DFT results

Q: What does r²SCAN give for COs₂Zr₄ (Fd3̄m)?
A: The surface energy γ of the lowest-energy face in its most stable termination is 1.70 J m-2.

Q: What does r²SCAN give for La₃N₆Nb₂ (I4/mmm)?
A: The surface energy γ of the lowest-energy face in its most stable termination is 1.26 J m-2.